Computed values

Task: estimate the r2SCAN meta-GGA result for Pd2ZrCa (space group #123).
Answer: ⟨q_Bader⟩(Ca) 1.34 e, ⟨q_Bader⟩(Zr) 1.66 e and ⟨q_Bader⟩(Pd) -1.50 e

Task: estimate the r2SCAN meta-GGA result for Ca3MoN4 (space group Pmn21).
Answer: ⟨q_Bader⟩(Ca) 1.48 e, ⟨q_Bader⟩(Mo) 2.18 e and ⟨q_Bader⟩(N) -1.65 e

Task: estimate the r²SCAN+U result for CuGaRhO4 (space group Imma).
Answer: ⟨q_Bader⟩(Cu) 1.15 e, ⟨q_Bader⟩(Ga) 1.98 e, ⟨q_Bader⟩(Rh) 1.40 e and ⟨q_Bader⟩(O) -1.13 e

Q: What does r²SCAN+rVV10 give for BiPtBaAs (space group #63)?
A: The ⟨q_Bader⟩(Ba) is 1.31 e, the ⟨q_Bader⟩(Pt) is -0.98 e, the ⟨q_Bader⟩(Bi) is 0.27 e and the ⟨q_Bader⟩(As) is -0.60 e.

Task: estimate the r2SCAN meta-GGA result for Al2Au2Sr (space group #129).
Answer: ⟨q_Bader⟩(Sr) 1.41 e, ⟨q_Bader⟩(Au) -2.25 e and ⟨q_Bader⟩(Al) 1.54 e

Task: estimate the r2SCAN meta-GGA result for Ni9AlSn2 (space group P4/mmm).
Answer: ⟨q_Bader⟩(Ni) -0.35 e, ⟨q_Bader⟩(Al) 2.00 e and ⟨q_Bader⟩(Sn) 0.58 e

Task: estimate the r2SCAN meta-GGA result for Sc3Au9Zn2 (space group Immm).
Answer: ⟨q_Bader⟩(Sc) 1.71 e, ⟨q_Bader⟩(Au) -0.71 e and ⟨q_Bader⟩(Zn) 0.61 e

Q: What does r2SCAN meta-GGA give for PdTiGe (space group #189)?
A: The ⟨q_Bader⟩(Ti) is 1.45 e, the ⟨q_Bader⟩(Pd) is -0.80 e and the ⟨q_Bader⟩(Ge) is -0.64 e.